First-principles data

At the SCAN level, A15 V3Ga shows a spin magnetic moment μS on the vanadium atom of 1.17 μB. According to LAK, D022 VNi3 has a spin magnetic moment μS on the vanadium atom of 0.00 μB and a spin magnetic moment μS on the nickel atom of 0.00 μB.